We ran r2SCAN meta-GGA on LaPdPt (Cmcm) and found that its field gradient Vzz (La) is -9.53 ×10²¹ V/m², its field gradient's asymmetry (La) is 0.36, its quadrupole coupling size (La) is 47.5 MHz, its highest NQR line (La) is 10.0 MHz, its field gradient Vzz (Pd) is -15.6 ×10²¹ V/m² and its field gradient's asymmetry (Pd) is 0.80.